Simulation summary

When the CoSb₂ intermetallic is calculated with DFT-r2SCAN, the volume change on formation from the elements is -18.42 %, the enthalpy of formation from the elements is -29.01 kJ/mol, the decomposition energy (compound minus competing phases) is 9.48 kJ/mol, the modulus of elasticity in tension is 177.600 GPa, the bulk modulus is 107.0 GPa and the shear modulus G is 72.6 GPa.
We ran r2SCAN+rVV10 on stibnite diantimony trisulfide (Sb2S3) in Pnma and found that its lattice vibrational entropy at 50 K is 26.5 J/(mol K), its lattice vibrational entropy at 100 K is 67.0 J/(mol K), its lattice vibrational entropy at 200 K is 132.5 J/(mol K), its lattice vibrational entropy at 298 K is 177.5 J/(mol K), its lattice vibrational entropy at 600 K is 261.5 J/(mol K) and its lattice vibrational entropy at 1000 K is 324.5 J/(mol K). Measurements on Sb2S3 (Pnma) find a standard entropy of 182 J/(mol K) (orthorhombic).
We ran DFT-r2SCAN on TiVPt₆ in P4/mmm and found that its energy above the convex hull is 2 meV per atom, its cohesion energy is 6.15 eV atom⁻¹, its total DOS at the Fermi energy is 0.57 per eV per atom, its unrenormalized Sommerfeld coefficient γ_0 is 10.64 mJ/(mol K²), its density is 17.6 g/cm^3 and its ΔH_f (incl. SOC) is -0.701 eV atom⁻¹.
We ran DFT-r2SCAN on BaInSn in Imm2 and found that its energy above the convex hull is 31 meV per atom, its cohesion energy is 3.24 eV atom⁻¹, its total DOS at the Fermi energy is 0.13 per eV per atom, its unrenormalized Sommerfeld coefficient γ_0 is 0.87 mJ/(mol K²), its density is 5.90 g/cm^3 and its ΔH_f (incl. SOC) is -0.675 eV atom⁻¹.
When Y₂Cu₃Ga₄Al in P4̄m2 is calculated with DFT-r2SCAN, the energy above the convex hull is 16 meV per atom, the cohesion energy is 4.02 eV atom⁻¹, the total DOS at the Fermi energy is 0.32 per eV per atom, the unrenormalized Sommerfeld coefficient γ_0 is 7.5 mJ/(mol K²) and the density is 6.52 g/cm^3.
When Y₁₂Fe₆In in Im3̄ is calculated with DFT-r2SCAN, the energy above the convex hull is 83 meV per atom, the cohesion energy is 4.22 eV atom⁻¹, the total DOS at the Fermi energy is 0.84 per eV per atom, the unrenormalized Sommerfeld coefficient γ_0 is 37.6 mJ/(mol K²) and the density is 5.29 g/cm^3.
We ran DFT-r2SCAN on ScTiGe in I4/mmm and found that its energy above the convex hull is 17 meV per atom, its cohesion energy is 4.98 eV atom⁻¹, its total DOS at the Fermi energy is 0.52 per eV per atom, its unrenormalized Sommerfeld coefficient γ_0 is 3.66 mJ/(mol K²) and its density is 4.90 g/cm^3.
We ran r2SCAN+rVV10 on Ba₃Pb₂Cl₁₀ in R3̄m and found that its lattice vibrational entropy at 50 K is 108 J/(mol K), its lattice vibrational entropy at 100 K is 268 J/(mol K), its lattice vibrational entropy at 200 K is 492 J/(mol K), its lattice vibrational entropy at 298 K is 634 J/(mol K), its lattice vibrational entropy at 600 K is 892 J/(mol K) and its lattice vibrational entropy at 1000 K is 1082 J/(mol K).
When MnMoO3(SeO3)·H2O in P-1 is calculated with r2SCAN+U, the lattice vibrational entropy at 50 K is 20 J/(mol K), the lattice vibrational entropy at 100 K is 66 J/(mol K), the lattice vibrational entropy at 200 K is 154 J/(mol K), the lattice vibrational entropy at 298 K is 227 J/(mol K), the lattice vibrational entropy at 600 K is 388 J/(mol K) and the lattice vibrational entropy at 1000 K is 523 J/(mol K).
We ran PBEsol, harmonic, at constant volume on In7AlAs8 in F-43m (element: In) and found that its harmonic C_v(298 K) from PBEsol is 378 J/(mol K).
When Cu₂ZnO₂ in P4₁2₁2 is calculated with PET-MAD, harmonic, at constant volume, on a structure that the potential relaxed and DFT didn't, the harmonic vibrational heat capacity at T = 298 K using a machine-learning force field (MLFF) is 103.0 J/(mol K).
When Cu6Mn13Al5Te24 in C222 is calculated with a learned potential, quasi-harmonic to first order, at constant pressure, without any electrons' part, on a structure that the potential relaxed and DFT didn't, the molar heat capacity C_p at 300 K using a machine-learning force field is 1147 J/(mol K).
We ran PBEsol+DMFT on YCoRuP₂ in F222 and found that its γ is 7.235 mJ/(mol K²).
When InGeTe3 in P-31m is calculated with r2SCAN+rVV10, the lattice vibrational entropy at 50 K is 43.0 J/(mol K), the lattice vibrational entropy at 100 K is 99.5 J/(mol K), the lattice vibrational entropy at 200 K is 174.5 J/(mol K), the lattice vibrational entropy at 298 K is 221.5 J/(mol K), the lattice vibrational entropy at 600 K is 307.5 J/(mol K) and the lattice vibrational entropy at 1000 K is 371.0 J/(mol K).
When Sc₂HfIr₂ in P3̄m1 is calculated with DFT-r2SCAN, the energy above the convex hull is 33 meV per atom, the cohesion energy is 6.68 eV atom⁻¹, the total DOS at the Fermi energy is 0.52 per eV per atom, the unrenormalized Sommerfeld coefficient γ_0 is 6.15 mJ/(mol K²), the density is 11 g/cm^3 and the ΔH_f (incl. SOC) is -0.940 eV atom⁻¹.
We ran r2SCAN, harmonic on ReAl₁₂ in Im3̄ and found that its upper bound over lower bound of the lowest forbidden phonon frequency range (DFT-r2SCAN, 1 if there is none) is 1, its r2SCAN zero-point vibrational energy is 45.3 meV per atom and its entropy of lattice vibrations at 298 K at the r2SCAN level is 311 J/(mol K).